Compound  Symmetry  Case  Functional  Remark  Result
tetragonal NbCuRhAl  P4mm  -  PET-MAD-S 1.6 (machine-learned potential)  -  ΔEf -0.4 eV/atom
orthorhombic InAlN2  Pna2_1  -  r2SCAN  -  √⟨u²⟩ per Cartesian component for In at 0 K 0.033 Å; √⟨u²⟩ per Cartesian component for Al at 0 K 0.042 Å; √⟨u²⟩ per Cartesian component for N at 0 K 0.050 Å
Sc3NiIr2  P4/mmm  -  r2SCAN  -  ΔEf -0.9 eV/atom
anti-Ruddlesden-Popper Ba4Sb2O  I4/mmm  mobile electrons  r2SCAN + spin-orbit coupling  The undoped crystal's own electrons and holes change the coefficient by 10 μV/K or more up to 10¹⁸ per cm³ at 900 K, and the second set's often at heavier doping and lower temperature too. Those values hang on the gap, and on giving electrons and holes the same relaxation time. r2SCAN usually makes a gap too narrow. HSE06 gives these bands a gap of 0.95 eV  (PF/τ)_max (300 K) 2.7 ×10¹⁰ W/(m K² s)
orthorhombic Nb5Ru6Ge  Immm  -  r2SCAN  -  imaginary dielectric function ε2 (interband only) at 3 eV 31; imaginary dielectric function ε2 (interband only) at 5 eV 15
SC16 GaAs  -  -  r2SCAN  -  R(450 nm) 50 %; R(550 nm) 47 %; R(633 nm) 44 %; R(650 nm) 44 %
orthorhombic K3H2F (100)  Immm  9.7 Å thin film  HSE06  -  surface ionisation energy 4.1 eV
CaPdAuSi2  I-4m2  -  r2SCAN  -  Pd NQCC (absolute value) 18.6 MHz; maximum palladium nuclear quadrupole resonance (NQR) frequency 5.59 MHz
C54 TiGe2  -  neutral Ge vacancy, Ge-rich chemical potentials  r2SCAN  -  unrelaxed formation energy E_f 1.84 eV; total moment difference (final − initial) 0.0 μ_B
anti-Ruddlesden–Popper Ca4Bi2O  -  +3% (100) biaxial strain  SOGGA11-X  -  computed direct band gap 2.839 eV
Ba2BiInSe5  Cmc21  -  r2SCAN+rVV10  -  5p orbital population per Ba atom (occupied states) 6.0; occupied Ba 5p band centre relative to the VBM -12.33 eV; 6s orbital population per Bi atom (occupied states) 2.0; occupied Bi 6s band centre relative to the VBM -9.90 eV; 6p orbital population per Bi atom (occupied states) 2.3; 5s orbital population per In atom (occupied states) 1.0
SrGe2As2  P42mc  -  r2SCAN+rVV10  -  modulus of elasticity in shear 29.7 GPa; Young modulus 75.2 GPa; Poisson ratio 0.27; ρ 5.08 g/cc; K 53.5 GPa; universal anisotropy index (5G_V/GR + KV/KR − 6) 0.96
monoclinic Li3Ra2TaN4  C2/c  -  r2SCAN  -  mean atoms-in-molecules (AIM) basin volume for Li 3.4 Å^3; mean atoms-in-molecules (AIM) basin volume for Ra 28.8 Å^3; mean atoms-in-molecules (AIM) basin volume for Ta 12.1 Å^3; mean atoms-in-molecules (AIM) basin volume for N 20.6 Å^3
cubic Sc4HfZr3Ir4Co4  P-43m  -  r2SCAN  doubtful: it includes the strain energy of another functional's geometry  mixing energy relative to ScHfIrCo and ScZrIrCo in the F-43m structure -0.309 meV atom⁻¹
tetragonal La2AgSn2  P4/mbm  -  r2SCAN  -  main component Vzz of the EFG tensor at Sn -20.1 ×10²¹ V/m²; η of the EFG at Sn 0.12
Ba3Ga3N5  C2/c  (001) surface, ending in half a plane of Ba over N, from the bulk band edges  HSE06  The ionisation energy lies outside the usual range, so it may be wrong  surface ionisation energy 1.9 eV